Calculated properties

## monoclinic Li4TiTcO6 (lithium titanium technetium oxide) (C2)
r2SCAN meta-GGA results
mean Bader basin volume (Li): 2.9 Å³
mean Bader basin volume (Ti): 6.7 Å³
mean Bader basin volume (Tc): 10.4 Å³
mean Bader basin volume (O): 13.2 Å³